DFT results

Task: estimate the DFT-PBEsol result for Pb4CdS3Se2 [I4mm].
Answer: lowest optical phonon at the zone centre (negative if imaginary) 10.24 cm⁻¹

Q: What does DFT-PBEsol give for K$_3$Ta$_2$BiO$_9$ [#164] (under biaxial strain of +0.75% in the (0001) plane)?
A: The lowest optical phonon at the zone centre (negative if imaginary) is 128.5 cm⁻¹.

Q: What does DFT-PBEsol give for Si$_3$Se$_4$ [#55] (remark: doubtful: it relaxed to a cell whose proportions differ from the given one's by over 8%)?
A: The lowest optical phonon at the zone centre (negative if imaginary) is 45.76 cm⁻¹.

Q: What does DFT-PBEsol give for SnPbGe$_2$ [#26] (under biaxial strain of -1.6% in the (001) plane)?
A: The lowest optical phonon at the zone centre (negative if imaginary) is 22.93 cm⁻¹.

Q: What does DFT-HSE06 give for CuIr$_3$ [#65] (uniaxial strain ε = +1.2% along [100])?
A: The lowest optical phonon at the zone centre (negative if imaginary) is -30.20 cm⁻¹.

Task: estimate the DFT-PBEsol result for Y5AuCu4 [P4/mmm].
Answer: lowest optical phonon at the zone centre (negative if imaginary) 40.41 cm⁻¹

Q: What does DFT-r2SCAN give for CsLaPbF6 [P3]?
A: The lowest optical phonon at the zone centre (negative if imaginary) is 37.91 cm⁻¹, the mean electronic relative permittivity is 2.823, the long-wavelength refractive index (mean over directions) is 1.680 and the birefringence (extraordinary less ordinary index) is 0.021.

Q: What does DFT-r2SCAN give for B2 PdCu [#221] (under biaxial strain of -1% in the (111) plane)?
A: The lowest optical phonon at the zone centre (negative if imaginary) is 208.6 cm⁻¹.